Simulation summary

1. Pd2Pt3Fe2 [C2/m], uud spin arrangement: AM05 net magnetization 0.30 μB/atom